Computed values

When RuSn2 in I4/mcm is calculated with r2SCAN+SOC, the unit cell volume (Z = 4) is 234.7 Å³.
When NbSi4C5 in P3m1 is calculated with GGA-PBEsol, the unit cell volume (10 atoms) is 110.8 Å³.
We ran r²SCAN on Cu4Ag3In3Sn2 in Cm and found that its unit cell volume (Z = 2) is 473.7 Å³.
We ran r²SCAN on MgBeGe2As4 in I-4 and found that its unit cell volume is 354.9 Å³ and its number of atoms in the cell is 16.
When CuBiNH in R3m is calculated with LDA, the unit cell volume (hexagonal axes, 12 atoms) is 154.9 Å³.
When rock-salt ZnS in Fm-3m is calculated with HSE, the unit cell volume is 131.0 Å³ and the number of atoms in the cell is 8.
When LiScCr2Si2 in P4mm is calculated with r²SCAN, the unit cell volume is 99.30 Å³, the number of atoms in the cell is 6 and the volume per atom is 16.55 Å³.
We ran r²SCAN on Ba3CeSn2O9 in P-3m1 and found that its unit cell volume (Z = 1) is 227.7 Å³ and its volume per atom is 15.18 Å³.
When Mn2PtNi in Pmmm is calculated with vdW-DF-cx, the unit cell volume (Z = 1) is 53.23 Å³ and the volume per atom is 13.31 Å³.
We ran PET-OMAD-S (machine-learned potential) on orthorhombic MgSiN2 and found that its unit cell volume is 170.8 Å³, its number of formula units Z is 4 and its volume per atom is 10.67 Å³.
We ran r2SCAN+SOC on La2Ru2GeSi in P4mm and found that its unit cell volume is 131.3 Å³ and its number of formula units Z is 1.
When MoSnS4 in I-4 is calculated with GGA-PBEsol, the unit cell volume (Z = 2) is 327.2 Å³ and the volume per atom is 27.27 Å³.